Task: estimate the MACE-MPA-0 (machine-learned potential) result for orthorhombic BaGeAsP (I212121, orthorhombic).
Answer: conventional cell volume (16 atoms) 447.1 Å³ and volume per atom 27.95 Å³

Task: estimate the PET-OMAD-S (machine-learned potential) result for orthorhombic SnAl5Pd3Ru3 (Cmm2, orthorhombic).
Answer: conventional cell volume (Z = 2) 337.9 Å³ and volume per atom 14.08 Å³

Q: What does PET-OMat-S (machine-learned potential) give for rhombohedral ScKO2 (R-3m, rhombohedral)?
A: The conventional cell volume (hexagonal axes, Z = 3) is 168.9 Å³.

Q: What does PET-MAD-S 1.6 (machine-learned potential) give for MgHg2S3 (Imm2)?
A: The conventional cell volume (12 atoms) is 299.3 Å³ and the volume per atom is 24.94 Å³.

Task: estimate the optB88-vdW result for CsCl-type ZnY.
Answer: conventional cell volume (2 atoms) 45.11 Å³

Task: estimate the SevenNet-l3i5 (machine-learned potential) result for AgHgAl2O4 (P-6m2).
Answer: conventional cell volume 96.14 Å³, number of atoms in the cell 8 and volume per atom 12.02 Å³

Task: estimate the r²SCAN result for orthorhombic Ni2LiP2 (Fmmm, orthorhombic).
Answer: conventional cell volume 255.0 Å³ and number of formula units Z 4

Task: estimate the GGA-PBEsol result for rhombohedral Co3RuTaTi (R3m, rhombohedral).
Answer: conventional cell volume (hexagonal axes) 229.1 Å³ and number of atoms in the cell 18

Q: What does SCAN+rVV10 give for cubic zinc peroxide?
A: The conventional cell volume is 114.6 Å³ and the number of formula units Z is 4.

Q: What does PBE+D3(BJ) give for monoclinic AlB4P5 (Cm, monoclinic)?
A: The conventional cell volume is 259.3 Å³ and the number of atoms in the cell is 20.

Q: What does r²SCAN give for hexagonal V3Se4 (P63/m, hexagonal)?
A: The conventional cell volume is 300.0 Å³ and the number of formula units Z is 2.

Task: estimate the GGA-PBEsol result for α-caesium lead iodide.
Answer: conventional cell volume (Z = 1) 244.8 Å³

Q: What does PBE0 give for Cs2MgSn3Se8 (P212121)?
A: The conventional cell volume (Z = 4) is 2061 Å³ and the volume per atom is 36.80 Å³.

Q: What does PET-MAD-S 1.6 (machine-learned potential) give for trigonal PtRb2C2 (P-3m1, trigonal)?
A: The conventional cell volume (5 atoms) is 129.0 Å³.

Q: What does r²SCAN give for Ba2ScNbO6 (Amm2)?
A: The conventional cell volume is 284.5 Å³, the number of atoms in the cell is 20 and the volume per atom is 14.23 Å³.

Task: estimate the GGA-PBEsol result for tetragonal MgCsSb (P4/nmm, tetragonal).
Answer: conventional cell volume 212.7 Å³ and number of formula units Z 2

Task: estimate the r²SCAN+rVV10 result for trigonal thallous pyrophosphate (Tl4P2O7) (P-3m1, trigonal).
Answer: conventional cell volume 211.1 Å³ and number of atoms in the cell 13

Q: What does r²SCAN+U give for triclinic V3Ru2CuO12 (P-1, triclinic)?
A: The conventional cell volume is 470.2 Å³, the number of atoms in the cell is 36 and the volume per atom is 13.06 Å³.

Q: What does HSE give for triclinic germanium oxide (GeO2) (P1, triclinic)?
A: The conventional cell volume is 238.1 Å³ and the number of formula units Z is 4.

Q: What does GGA-PBEsol give for monoclinic ZrHfSr2Sb4 (P2/m, monoclinic)?
A: The conventional cell volume (8 atoms) is 232.1 Å³.

Task: estimate the SevenNet-0 (machine-learned potential) result for Ba3MgO (Pm-3m).
Answer: conventional cell volume 179.9 Å³ and number of atoms in the cell 5

Task: estimate the GGA-PBEsol result for orthorhombic Si3C2Ge (Imm2, orthorhombic).
Answer: conventional cell volume 156.3 Å³, number of formula units Z 2 and volume per atom 13.03 Å³

Task: estimate the rigid-ion Morse (force field) result for Mg4SnSiO8 (F-43m).
Answer: conventional cell volume 603.1 Å³ and number of atoms in the cell 56

Task: estimate the r²SCAN result for cubic Co4WTi (F-43m, cubic) (remark: doubtful).
Answer: conventional cell volume (24 atoms) 294.6 Å³